DFT results

[r²SCAN+rVV10] Ca6P3O [Cmc21]: volume = 26 Å³/atom
[r²SCAN with HSE06 band edges] Zn2HgS3 [Fdd2], substitutional F impurity at the S site (FS), 16b site (0.02, 0.42, 0.62), under growth conditions most favorable to the defect: formation energy with Fermi level in mid gap = 0.61 eV
[r²SCAN+rVV10] Cu2SiSe3 (010) grown on ZnGeAs2 (110): work of separation = 1.43 J/m², shortest distance across = 2.34 Å, interface dipole = 0.32 eV
[LDA] MgSn2HgSe4 [P2/m]: calculated band gap = 0.0 eV
[HSE06+D3] Al2GeTe [I-42d]: calculated least direct gap = 1.56 eV, density = 4.10 g/cm³
[r²SCAN with HSE06 band edges] Tl3Nb gate electrode on a-ZrO2 (remark: a learned potential made the glass; doubtful): hole barrier = 3.941 eV
[r2SCAN] Al12PdY4 [Im-3m]: electrons per atom (filled shells, Y 4d) = 2.5, band centre from the Fermi level (filled shells, Y 4d) = -2.48 eV, electrons per atom (filled shells, Pd 4d) = 9.3, band centre from the Fermi level (filled shells, Pd 4d) = -4.37 eV, electrons per atom (filled shells, Al 3p) = 2.1, band centre from the Fermi level (filled shells, Al 3p) = -3.32 eV
[LDA (VWN)] Hf2TiSb [P4/mmm]: magnetic moment = 0.0 μB/atom